DFT results

full-Heusler Co₂FeGa by DFT-r2SCAN -> unit cell volume 182.4 Å³, number of formula units Z 4
rhombohedral Al₅As₄P [R3m, No. 160] by revTPSS -> conventional cell volume (hexagonal axes) 674.4 Å³, number of formula units Z 3, volume per atom 22.48 Å³